Within DFT (PBEsol), Pb3S4Sn in R-3m (under 8 GPa pressure) is found to have a volume of 22.6 Å³/atom.